DFT results

Pd-Sn compound Pd<sub>4</sub>Sn (Fdd2, no. 43); MACE-MPA-0 (machine-learned potential); heat of formation: -0.4 eV/atom
Zr-Zn-Al compound ZrZnAl<sub>4</sub> (Cmmm, no. 65); DFT-r2SCAN; heat of formation: -0.3 eV/atom
BeAg2PbTe3Se (P1); DFT-HSE06; heat of formation: -0.3 eV/atom
Hf-Mn-Ni compound Hf<sub>2</sub>MnNi<sub>2</sub> (Immm, no. 71); PET-OMat-S (machine-learned potential); heat of formation: -0.4 eV/atom